Within r²SCAN+U, Ra2CuHgO4 (P4/mmm, #123) is found to have a conventional cell volume (Z = 1) of 154.2 Å³. Within PBEsol+D3(BJ), Cs2NaAlH6 (Fm-3m, #225) is found to have a conventional cell volume (Z = 4) of 576.6 Å³. BaSr2Pt3Sb3 (R32) was studied in r2SCAN meta-GGA, where its unit cell volume (hexagonal axes, 27 atoms) equals 756.9 Å³. Within HSE06 hybrid DFT, CoO (Cmc21, #36) (remark: doubtful: it relaxed to a cell whose proportions differ from the given one's by over 8%) is found to have a unit-cell volume (Z = 4) of 95.35 Å³. Within DFT-LDA, A15 Ta3Au is found to have a cell volume of 135.4 Å³, a number of atoms in the cell of 8 and a volume per atom of 16.93 Å³. 3C-SiC (F-43m, #216) was studied in DFT-LDA, where its unit cell volume (Z = 4) equals 81.10 Å³. Within MACE-MPA-0 (machine-learned potential), Cu7Ag (Fm-3m, #225) is found to have a unit cell volume of 411.6 Å³ and a number of formula units Z of 4. Within r²SCAN+D3(BJ)-ATM, Mg2InBi (P4/mmm, #123) is found to have a volume of the conventional unit cell of 97.85 Å³ and a number of atoms in the cell of 4. Within r2SCAN meta-GGA, CaMn2O4 (Fddd, #70) is found to have a unit-cell volume (56 atoms) of 655.8 Å³ and a volume per atom of 11.71 Å³. Within SevenNet-l3i5 (machine-learned potential), Gd2S3-type Sc2O3 is found to have a unit cell volume of 213.2 Å³ and a number of formula units Z of 4. Within DFT (PBEsol), GaAl2P2As (Imm2, #44) is found to have a volume of the unit cell of 253.8 Å³ and a number of atoms in the cell of 12. Within r²SCAN+rVV10, CsLu3Cu2Te6 (C2/m, #12) is found to have a volume of the unit cell (24 atoms) of 745.0 Å³. Hf2GaN (R3m, #160) was studied in HISS+SOC, where its unit cell volume (hexagonal axes) equals 184.0 Å³, its number of formula units Z equals 3 and its volume per atom equals 15.33 Å³. Within DFT-LDA, half-Heusler MgPtSn is found to have a unit cell volume (Z = 4) of 244.2 Å³ and a volume per atom of 20.35 Å³. Within r2SCAN meta-GGA, Ta3Ge4Si2 (C222, #21) is found to have a cell volume V (Z = 2) of 278.6 Å³. Within r2SCAN meta-GGA, Heusler Ru2TiAl (Fm-3m) is found to have a conventional cell volume (Z = 4) of 221.8 Å³.